Simulation summary

Q: What does r2SCAN give for rhombohedral Y₈CN₃S₃ (R3̄m)?
A: The principal EFG component V_zz at the C site is 0.22 ×10²¹ V/m², the quadrupole asymmetry parameter for carbon is 0.00, the principal EFG component V_zz at the N site is -0.35 ×10²¹ V/m², the quadrupole asymmetry parameter for nitrogen is 0.61, the magnitude of e²qQ/h at the N site is 0.171 MHz and the highest ν_NQR(N) is 0.155 MHz.

Q: What does HSE06 give for a (11̄0)-oriented triclinic BaBi₆O₂₀P₄ surface (P1̄) (terminated by Bi over O, from the bulk band edges)?
A: The E_vac − E_CBM is 2.23 eV.

Task: estimate the HSE06 result for the (111) surface of ScRhTe (F-43m) (ending in half a plane of Te over Sc, from the bulk band edges).
Answer: surface ionization energy 4.45 eV

Task: estimate the HSE03 result for a neutral O vacancy defect (next to 2 Nb and 1 Ti) in monoclinic TiNb₂HfO₈ (C2) (36-atom simulation cell) (remark: doubtful).
Answer: total spin moment per cell 1.98 μ_B

Q: What does r2SCAN+rVV10 give for rhombohedral PuY₃Rb₃Te₈ (R3̄m)?
A: The energy above hull (E_hull) is 44 meV atom⁻¹, the cohesion energy is 4.15 eV/atom, the theoretical density is 5.09 g/cm^3 and the SOC-corrected formation energy is -1.529 eV/atom.

Task: estimate the r2SCAN result for triclinic Cr₁₂BP₃ (P1).
Answer: magnetization 0.007 T and P(E_F) -28 %

Task: estimate the r2SCAN shifted to the HSE06 gap result for trigonal TaSrAsO₆ (P312).
Answer: E_onset (direct absorption, α = 1/μm) 5.09 eV, calculated absorption edge offset above E_g 0.71 eV, E_onset (direct absorption, α = 10/μm) 5.52 eV, linear absorption coefficient (direct transitions, 589 nm) 0.00 per μm and η_max of an ideal 0.5 μm thick solar cell (direct transitions only) 0.0 %

Q: What does r2SCAN give for monoclinic Ce₂Cs₂O₅ (C2/m)?
A: The energy above hull (E_hull) is 97 meV atom⁻¹, the cohesion energy is 5.44 eV/atom and the theoretical density is 4.90 g/cm^3.

Q: What does r2SCAN+rVV10 give for Ir-193 Mossbauer data on rhombohedral IrAuTe₂ (R3̄m)?
A: The Ir Mössbauer isomer shift with respect to iridium metal is -0.42 mm/s.

Task: estimate the r2SCAN+U result for Ca2MnAsO6 (P21/m).
Answer: magnetization M 0.00 μB/atom

Task: estimate the LDA result for orthorhombic Nb₂SbO₇F (Cmmm) (remark: doubtful: it includes the strain energy of another functional's geometry).
Answer: E_form -2.58 eV/atom

Task: estimate the r2SCAN result for YPt2Zn3 (Immm).
Answer: hyperbolic bandwidth 0.00 eV and interband ε_2 averaged over 800–2500 nm 54

Q: What does r2SCAN give for triclinic U₂CrLi₃S₆ (P1̄)?
A: The electron m* at 10° relative to [011] is 3.0 m_0, the electron m* at 13° relative to [111̄] is 5.6 m_0 and the electron m* at 22° relative to [11̄1] is 12 m_0.

Q: What does r2SCAN+rVV10 give for CsAg2SbSe4 (I222)?
A: The principal EFG component V_zz at the Cs site is 2.43 ×10²¹ V/m², the quadrupole asymmetry parameter for cesium is 0.20, the magnitude of e²qQ/h at the Cs site is 0.202 MHz, the highest ν_NQR(Cs) is 0.043 MHz, the principal EFG component V_zz at the Ag site is -16.8 ×10²¹ V/m² and the quadrupole asymmetry parameter for silver is 0.02.

Task: estimate the r2SCAN+rVV10 result for monoclinic Y₄Sb₂TeSe (P2/m).
Answer: avg. Bader vol. (Y) 16.8 Å^3, avg. Bader vol. (Sb) 40.9 Å^3, avg. Bader vol. (Te) 40.1 Å^3 and avg. Bader vol. (Se) 34.6 Å^3

Task: estimate the r2SCAN+U result for MnCrO3 (P-1) (at 600 K).
Answer: cubic force at classical thermal amplitudes (% of harmonic) 20, percentage of the inverse lifetime of heat-carrying phonons due to four-phonon collisions 8 and Wigner coherence term as a percentage of total κ_L 5

Task: estimate the r2SCAN result for tetragonal Ir₃Mn (I4/mmm).
Answer: g(E_F) 0.88 per eV per atom

Task: estimate the r2SCAN+rVV10 result for monoclinic ZnAgRbCl₄ (P2₁/m).
Answer: principal EFG component V_zz at the Zn site 2.09 ×10²¹ V/m², quadrupole asymmetry parameter for zinc 0.84, magnitude of e²qQ/h at the Zn site 6.16 MHz and highest ν_NQR(Zn) 1.67 MHz

Task: estimate the r2SCAN+rVV10 result for glassy 77Ta₂O₅–23TeO₂ (mol%) (remark: a learned potential made the glass; this method failed its lab check; its conductivities tend to be low).
Answer: Allen-Feldman thermal conductivity at 100 K 0.339 W m⁻¹ K⁻¹, Allen-Feldman thermal conductivity at 150 K 0.448 W m⁻¹ K⁻¹, Allen-Feldman thermal conductivity at 200 K 0.524 W m⁻¹ K⁻¹, Allen-Feldman thermal conductivity at 250 K 0.579 W m⁻¹ K⁻¹, Allen-Feldman thermal conductivity at 400 K 0.674 W m⁻¹ K⁻¹ and Allen-Feldman thermal conductivity at 500 K 0.706 W m⁻¹ K⁻¹

Task: estimate the PBEsol result for ScInCS (P2/m) (+1% uniaxial strain along [001]).
Answer: cell volume per atom 15.7 Å^3/atom

Q: What does r2SCAN+rVV10 give for Fm-3m Ir(100) on Pnma SrHfO3(101)?
A: The shortest nearest-neighbour distance across the interface is 2.09 Å and the interface dipole potential is 1.65 eV.

Task: estimate the PBEsol result for Cu substituting for Ag (site 2 of 2) in Ag3SnSe4 (I-42m) (1 in 12).
Answer: substitutional energy -0.29 eV

Task: estimate the r2SCAN+SOC result for the (110) surface of LiNbIrAl (F-43m) (6.5 Å film).
Answer: surface energy 2.31 J/m^2

Task: estimate the r2SCAN result for ScZrAl (P4/nmm).
Answer: interband contribution to ε_2 at 3 eV 13 and interband contribution to ε_2 at 5 eV 6.7